DFT results

DFT-PBEsol run on TiTa in P3m1, trigonal finished: volume of the unit cell (Z = 3) = 104.5 Å³
DFT (LDA) run on Sc4Cu3Ag3 in Amm2, orthorhombic finished: volume of the unit cell = 329.8 Å³, number of atoms in the cell = 20
DFT-r2SCAN run on CoCuAl4 in P4/mmm, tetragonal finished: volume of the unit cell = 91.50 Å³, number of atoms in the cell = 6
PET-MAD-S 1.6 (machine-learned potential) run on rock-salt AlAs in Fm-3m finished: volume of the unit cell (8 atoms) = 146.5 Å³
DFT-PBEsol run on Mg2Pb3S3Se2 in R-3m finished: volume of the unit cell (hexagonal axes, Z = 3) = 704.6 Å³, volume per atom = 23.49 Å³
PET-OMAD-S (machine-learned potential) run on ZrGe2 in I4/mmm finished: volume of the unit cell = 106.4 Å³, number of formula units Z = 2, volume per atom = 17.73 Å³
DFT-PBEsol run on Rb2PbCdI6 in P4/mmm, tetragonal finished: volume of the unit cell (10 atoms) = 448.3 Å³, volume per atom = 44.83 Å³
DFT-r2SCAN run on Ti3VFe4 in P4/mmm, tetragonal finished: volume of the unit cell = 106.5 Å³, number of formula units Z = 1
MACE-MPA-0 (machine-learned potential) run on HfNi2B2 in Fmmm, orthorhombic finished: volume of the unit cell (Z = 4) = 205.0 Å³, volume per atom = 10.25 Å³
DFT-r2SCAN run on K2Te5 in C2/m, monoclinic finished: volume of the unit cell (14 atoms) = 531.8 Å³
DFT-r2SCAN run on BaGa3Ge in I4mm, tetragonal finished: volume of the unit cell = 226.5 Å³, number of atoms in the cell = 10
DFT-r2SCAN run on La2SbN in P2_1/m, monoclinic finished: volume of the unit cell (8 atoms) = 217.2 Å³
DFT (LDA) run on α-quartz silica in P3_221, trigonal finished: volume of the unit cell (9 atoms) = 110.9 Å³, volume per atom = 12.32 Å³
DFT-PBEsol run on Mg3MnO4 in Pm-3m, cubic finished: volume of the unit cell (8 atoms) = 77.43 Å³
r²SCAN+D3(BJ) run on 2H-ScCuO2 finished: volume of the unit cell = 100.6 Å³, number of formula units Z = 2
DFT-r2SCAN run on CaAgIn6 in Cmmm, orthorhombic finished: volume of the unit cell = 403.2 Å³, number of atoms in the cell = 16